Calculated properties

crystal; symmetry; theory; remark; result
SnTiO4; Cmmm; r²SCAN; -; "conventional cell volume 135.7 Å³; number of formula units Z 2"
CoAuNa2O4; Amm2; r²SCAN; not the ground state; unit cell volume (Z = 2) 221.6 Å³
Hf2N2Te; Immm; r²SCAN; -; "volume of the conventional unit cell 957.5 Å³; number of atoms in the cell 50"
CaPdAuGe; P4/nmm; r²SCAN; -; "unit cell volume 160.8 Å³; number of formula units Z 2; volume per atom 20.10 Å³"
BaKAs; P-62m; MS-B86bl; -; "conventional cell volume 328.0 Å³; number of formula units Z 3"
Ni3Cd4; R-3m; MACE-MPA-0 (machine-learned potential); -; "cell volume (hexagonal axes) 397.2 Å³; number of atoms in the cell 21; volume per atom 18.91 Å³"
HfNbSn2Te8; Cm; PBE+D3(BJ); -; cell volume V (24 atoms) 706.7 Å³
Np3LaRb4Se8; R-3m; r2SCAN+rVV10; -; cell volume (hexagonal axes, 48 atoms) 1558 Å³